First-principles data

Li2ClI (I-42d); PET-OMat-S (machine-learned potential); unit cell volume (16 atoms): 424.7 Å³; volume per atom: 26.54 Å³
BaSrCa₅Bi₂SiO₆ (Cm); r2SCAN; unit cell volume: 647.4 Å³; number of atoms in the cell: 32
Cd₈SSe₃Te₄ (C2/m); PBEsol; unit cell volume: 776.8 Å³; number of formula units Z: 2
half-Heusler MgPtSn; r2SCAN+SOC; unit cell volume: 248.7 Å³; number of formula units Z: 4
brucite-type CdH₂O₂; r2SCAN+rVV10; unit cell volume (5 atoms): 48.57 Å³; volume per atom: 9.715 Å³
Cs₂HgIn₂Cl₆ (P-1); r2SCAN+rVV10; unit cell volume (Z = 1): 418.3 Å³
SnGe3O8 (Immm); PET-OMAD-S+D3(BJ) (machine-learned potential); unit cell volume: 239.6 Å³; number of atoms in the cell: 24
ordered Mg₀.₇₅Zn₀.₂₅O (P4/mmm); MACE-MPA-0 (machine-learned potential); unit cell volume: 78.38 Å³; number of atoms in the cell: 8